Compound	Space group	Theory	Remark	Result
CaPdCuAs2 (calcium palladium copper arsenide)	I-4m2, no. 119	r²SCAN	-	ρ 6.54 g cm⁻³
Mg4Ir7Ge6 (magnesium iridium germanide)	Im-3m, no. 229	r²SCAN	-	ρ 11.77 g cm⁻³; signed distance to the hull of all other phases (positive above) -23 meV atom⁻¹; E_coh per atom 5.18 eV atom⁻¹; density of states at the Fermi level 0.40 per eV per atom
AgZnBSe3	P63/m	r2SCAN+rVV10	-	ρ 5.14 g cm⁻³; signed distance to the hull of all other phases (positive above) 216 meV atom⁻¹; E_coh per atom 3.38 eV atom⁻¹
amorphous Ti52Ga48 oxide	-	r2SCAN+rVV10	a learned potential made the glass	mass density 4.463 g cm⁻³; Young's modulus (Y) 115.002 GPa; average number of nearest neighbors per cation 5.118; mean bond length ⟨d⟩ 1.919 Å; formation energy relative to the pure elements -2.717 eV atom⁻¹